First-principles data

HSE06 predicts that Y2HfO5 (space group Cc) has a theoretical band gap of 4.63 eV.